First-principles data

Ca4SnSiO8 (space group Cmmm) was studied in HSE06+BSE, where its refractive index at λ = 589 nm from the Bethe–Salpeter equation equals 1.981.

Zr2TiPd2Ni2As4 (space group Pm) (-1.5% biaxial strain parallel to (001)) was studied in r2SCAN, where its a-axis lattice constant equals 6.363 angstrom, its unit cell dimension b equals 3.779 angstrom, its c-axis length equals 7.467 angstrom, its density equals 7.956 g/cm3, its mean nearest-neighbour (NN) spacing equals 2.469 angstrom and its shortest Ni–neighbor distance in the first coordination shell equals 2.348 angstrom.